DFT results

At the r2SCAN meta-GGA level, CrFeAlB2 [Amm2] shows a site moments (Cr) of -0.42 μB and a site moments (Fe) of 1.52 μB.
At the r2SCAN meta-GGA level, Fe<sub>8</sub>Ni [I4/mmm, No. 139] shows a site moments (Ni) of 1.06 μB.
According to r2SCAN+U, FrMoF6 [Immm] has a site moments (Mo) of 0.53 μB.
According to r2SCAN meta-GGA, MnAu<sub>4</sub>Zn<sub>3</sub> [P4/mmm, No. 123] has a site moments (Mn) of 4.19 μB.
At the r2SCAN meta-GGA level, Mg<sub>2</sub>NiAg [P4/mmm, No. 123] shows a site moments (Ni) of 0.29 μB.
According to r2SCAN meta-GGA, InCr4Se8 [F-43m] has a site moments (Cr) of 2.88 μB.
According to r2SCAN meta-GGA, CsPu(PO<sub>4</sub>)<sub>2</sub> [P-3, No. 147] has a site moments (Pu) of 2.81 μB.
At the r2SCAN meta-GGA level, CaIn(BO3)2 [R-3] shows a site moments (O) of 0.11 μB.